Computed values

1. MgAu₂Bi in P4/mmm, Au_Mg[0] defect, 32-atom supercell, referenced to the pure elements: PBEsol (remark: doubtful) E_form 1.4 eV
2. CuNi₅Te₈ in I4̄m2, V_Ni[0] defect (4-fold site), 28-atom supercell, referenced to the pure elements: rMS-RPBEl (remark: doubtful: it includes the strain energy of another functional's geometry) E_form 0.2 eV
3. Ta2Sn3Se10 in P-3m1, neutral Ta-on-Sn antisite (site 2 of 2), 45-atom cell, from the pure elements: r2SCAN+D3(BJ)-ATM E_form -1.2 eV
4. bcc V, Vac_V[0] defect, V-rich conditions: r2SCAN E_form 2.5 eV [lab value: V (bcc, Im-3m): vacancy formation energy = 2.1 eV]
5. Nb2Mo3 in P4/mmm, neutral H interstitial, 40-atom cell, Mo-rich: r2SCAN E_form -0.1 eV
6. half-Heusler HfRuSb, Sb_Ru[0] defect, 24-atom supercell, referenced to the pure elements: PBEsol E_form 0.8 eV
7. ordered TiGe₀.₇₅Si₀.₂₅ in P2₁/m, V_Ti[0] defect, 2e (0.37, 0.25, 0.09), Ti-rich environment: r2SCAN E_form 2.4 eV
8. In₃GaAl₃As₇ in Imm2, V_As[0] defect (site 3 of 7), 28-atom supercell, referenced to the pure elements: LDA (remark: doubtful: it includes the strain energy of another functional's geometry) E_form 3.0 eV
9. Ti₃Te in Pm3̄n, V_Te[0] defect, Ti-rich environment, 32 atoms per supercell: r2SCAN E_form 3.1 eV
10. Ga₂AlP₃ in Pm, V_Al[0] defect (site 1 of 2), 24-atom supercell, referenced to the pure elements: r2SCAN+D3(BJ)-ATM (remark: doubtful: it includes the strain energy of another functional's geometry) E_form 5.2 eV
11. Pd2AuSnSb in P3m1, neutral Sb vacancy, 30-atom cell, from the pure elements: PBEsol E_form 1.5 eV
12. Sc₄GeCBi in P2₁/m, V_C[0] defect, 28-atom supercell, referenced to the pure elements: r2SCAN E_form 2.3 eV
13. In6P2AsSb3 in Pm, neutral Sb-on-In antisite (site 6 of 6), 24-atom cell, from the pure elements: PET-OMat-S (machine-learned potential) E_form 1.2 eV
14. LaYAuZn in P4mm, neutral Y vacancy, 32-atom cell, from the pure elements: r2SCAN E_form 1.6 eV
15. TiMnFePt in F4̄3m, Pt_Fe[0] defect, 32-atom supercell, referenced to the pure elements: PBEsol E_form -0.6 eV
16. BaLaAgS₃ in C2/m, La_Ag[0] defect, 36-atom supercell, referenced to the pure elements: PBEsol E_form -2.2 eV
17. MgCd₂Zn₃Se₆ in Cm, V_Zn[0] defect (site 3 of 3), 36-atom supercell, referenced to the pure elements: r2SCAN E_form 3.9 eV
18. fluorite HfO₂, V_O[0] defect, O-rich conditions: r2SCAN (remark: Another defect let the crystal relax to a form that is 6 meV per atom lower, so the crystal is unstable at 0 K, and these numbers are for the undistorted form) E_form 6.4 eV
19. Ti2Ir2Co2ZnAl in P-4m2, neutral Zn-on-Al antisite, 32-atom cell, from the pure elements: SevenNet-0 (machine-learned potential) E_form 1.4 eV
20. GaAl₇N₄P₄ in Cm, V_P[0] defect (site 4 of 4), 48-atom supercell, referenced to the pure elements: r2SCAN E_form 2.0 eV
21. BaZn₃Ga in I4mm, V_Ga[0] defect, 25-atom supercell, referenced to the pure elements: HSE06 (remark: doubtful: it includes the strain energy of another functional's geometry) E_form 1.1 eV
22. La2VIr4Si3 in P-4m2, neutral Ir vacancy (site 2 of 3), 30-atom cell, from the pure elements: r2SCAN+D3(BJ) (remark: doubtful: it includes the strain energy of another functional's geometry) E_form 2.9 eV
23. MoNiB₂ in P2₁/m, V_Ni[0] defect, 32-atom supercell, referenced to the pure elements: r2SCAN E_form 1.5 eV
24. Ti₂ZnSn in P4/mmm, V_Zn[0] defect, 32-atom supercell, referenced to the pure elements: HSE06 (remark: doubtful: it includes the strain energy of another functional's geometry) E_form 2.0 eV